Computed values

Formula  Symmetry  Functional  G_VRH [GPa]  Young's modulus (Voigt–Reuss–Hill average) [GPa]  C11 [GPa]  C12 [GPa]  C13 [GPa]  C33 [GPa]
rhombohedral GaAlO3  R3c  MACE-MPA-0 (machine-learned potential)  116.4  296.7  408.0  165.6  119.5  360.5